Calculated properties

Cs2CuI6Y in C2/m, #12 by r²SCAN+rVV10 -> energy above the ground-state hull 57 meV/atom, crystal binding energy relative to isolated atoms 3.26 eV per atom, ρ_calc 4.81 g/cm³, ΔH_f (incl. SOC) -1.365 eV per atom
BaLi2MgO8P2 in P-3, #147 by r²SCAN -> energy above the ground-state hull 0.0 meV/atom, crystal binding energy relative to isolated atoms 5.45 eV per atom, ρ_calc 3.90 g/cm³
K2TlPaS4 in P2/m by r²SCAN+rVV10 -> energy above the ground-state hull 18 meV/atom, crystal binding energy relative to isolated atoms 4.42 eV per atom, ρ_calc 4.71 g/cm³, ΔH_f (incl. SOC) -1.485 eV per atom
Ba2F11RbV2 in I4/mmm, #139 by r²SCAN+U -> energy above the ground-state hull 17 meV/atom, ρ_calc 4.10 g/cm³